When amorphous Mg54Si46 oxynitride with 39% N is calculated with DFT-r2SCAN (remark: a learned potential made the glass), the formation energy is -2.159 eV/atom. When a-Si-La-O-N (cation ratio Si:La = 78:22, N/(N+O) = 0.12) is calculated with DFT-r2SCAN (remark: a learned potential made the glass), the formation energy is -2.827 eV/atom. When amorphous Si83Sr17 oxynitride with 19% N is calculated with DFT-r2SCAN (remark: a learned potential made the glass), the formation energy is -2.576 eV/atom. When a-Al₀.₇Ta₀.₁₉Si₀.₁₁Ox is calculated with DFT-r2SCAN (remark: a learned potential made the glass), the formation energy is -3.048 eV/atom. We ran DFT-r2SCAN on a-Al₀.₆₂Si₀.₃₁Ta₀.₀₇Ox (remark: a learned potential made the glass) and found that its formation energy is -3.028 eV/atom.